AsH4Br (P4/nmm) by HSE06+D3 (remark: doubtful: the k-points may have missed a band edge, or a crossing of bands) -> effective mass of electrons 0.77 m_e
TlBiSeCl2 (Cmcm) by r2SCAN+rVV10 -> effective mass of electrons 0.16 m_e
monoclinic K2Cu3Br5 (C2/m) by WC -> effective mass of electrons 0.29 m_e
tetragonal ErSF (P4/nmm) by DFT (r2SCAN) -> effective mass of electrons 0.38 m_e
Li(H2SO4)3(HSO4) (P1) by r2SCAN+rVV10 -> effective mass of electrons 0.58 m_e
monoclinic Co2SbAsO2 (P21) by PBEsol+U -> effective mass of electrons 1.02 m_e
triclinic CuTa2O6 (copper(II) tantalate) (P-1) by DFT (r2SCAN) -> effective mass of electrons 6.90 m_e
monoclinic Mg4NF5 (C2/m) by DFT (r2SCAN) -> effective mass of electrons 0.48 m_e
monoclinic Cs2K3H5 (C2/m) by r2SCAN+rVV10 -> effective mass of electrons 0.57 m_e
CuTcF7 (C2/c) by DFT (r2SCAN) -> effective mass of electrons 37.00 m_e
Rb3K3NiBr8 (R-3m) by r2SCAN+U+rVV10 -> effective mass of electrons 8.30 m_e
trigonal BaPt(AsO4)2 (P-3) by DFT (r2SCAN) -> effective mass of electrons 3.50 m_e
monoclinic K3Ca2RhO6 (C2/m) by DFT (r2SCAN) -> effective mass of electrons 7.40 m_e
monoclinic MnPaTeS2 (P21/m) by DFT (r2SCAN) -> effective mass of electrons 12.00 m_e
monoclinic Na4AgF4Br (Cm) by DFT (PBEsol) -> effective mass of electrons 0.51 m_e
tetragonal Cu2BrCl (I-42d) by DFT (r2SCAN) -> effective mass of electrons 0.25 m_e